Simulation summary

We ran DFT (PBEsol) on InGa6As5Sb2 [Imm2] (+2% biaxial strain in the (001) plane) and found that its theoretical band gap is 0.0 eV.

We ran r²SCAN+rVV10 with HSE06 band edges on a neodymium-on-tin substitution in alpha-tin monoxide [P4/nmm] (remark: further charges may be stable; 4f levels left out) and found that its (+1/0) level relative to the valence band maximum is 0.26 eV and its donor ionization energy (+1/0) is 0.01 eV.

When CH$_4$N$_2$Se [No. 113] (under biaxial strain of +1% in the (001) plane) is calculated with DD-r²SCANH, the theoretical band gap is 6.4 eV.

We ran r²SCAN+U on O$_{14}$Pb$_5$Ti$_5$ [No. 1] and found that its shear modulus G is 33 GPa and its Young's modulus of elasticity is 83 GPa.

We ran PET-OMAD-S (machine-learned potential) on a (0 0 1)-oriented surface of SeTe [No. 19] (5.6 Å thin film) and found that its γ$_{surf}$ is 0.2 J m-2.

When B$_2$GaRu$_5$Zr$_2$ [No. 127] is calculated with DFT (r2SCAN), the zirconium 4d density of states at the Fermi energy per eV per zirconium atom is 0.44, the ruthenium 4d density of states at the Fermi energy per eV per ruthenium atom is 0.80, the gallium 4s density of states at the Fermi energy per eV per gallium atom is 0.006, the gallium 4p density of states at the Fermi energy per eV per gallium atom is 0.19 and the boron 2p density of states at the Fermi energy per eV per boron atom is 0.097.

When a Sn-for-Ga substitution (SnGa) in Ga$_2$Ru [No. 70] (defect formation energy minimized over growth conditions) is calculated with r²SCAN with HSE06 band edges, the energy of formation for net charge +1 with the electron chemical potential at the VBM is 0.78 eV and the energy of formation for net charge 0 with the electron chemical potential at the VBM is 1.35 eV.

When P2Se3 [P-3m1] (on the lattice of As2Se3) is calculated with PBEsol+D3(BJ), the bulk elastic modulus is 27 GPa.